Simulation summary

C7H6AgI2NS [P21/c] | r2SCAN+rVV10 | electric field gradient Vzz at Ag: -4.22 ×10²¹ V/m² | asymmetry parameter η of the Ag EFG tensor: 0.87 | electric field gradient Vzz at N: -3.12 ×10²¹ V/m² | asymmetry parameter η of the N EFG tensor: 0.70 | size of the N NMR quadrupolar coupling CQ: 1.54 MHz | position of the highest-frequency peak in the nitrogen NQR spectrum: 1.42 MHz
Ta5N6 [P63/mcm] | r2SCAN | electric field gradient Vzz at N: 0.77 ×10²¹ V/m² | asymmetry parameter η of the N EFG tensor: 0.74 | size of the N NMR quadrupolar coupling CQ: 0.383 MHz | position of the highest-frequency peak in the nitrogen NQR spectrum: 0.358 MHz
Cu2HgSiTe3S [Cm] | r2SCAN+rVV10 | electric field gradient Vzz at Cu: -2.04 ×10²¹ V/m² | asymmetry parameter η of the Cu EFG tensor: 0.36 | size of the Cu NMR quadrupolar coupling CQ: 10.9 MHz | position of the highest-frequency peak in the copper NQR spectrum: 5.55 MHz | electric field gradient Vzz at Si: -0.60 ×10²¹ V/m² | asymmetry parameter η of the Si EFG tensor: 0.33
Cs2KHfOF5 [I4mm] | r2SCAN | electric field gradient Vzz at Cs: -5.09 ×10²¹ V/m² | asymmetry parameter η of the Cs EFG tensor: 0.86 | size of the Cs NMR quadrupolar coupling CQ: 0.422 MHz | position of the highest-frequency peak in the cesium NQR spectrum: 0.083 MHz | electric field gradient Vzz at K: -1.28 ×10²¹ V/m² | asymmetry parameter η of the K EFG tensor: 0.00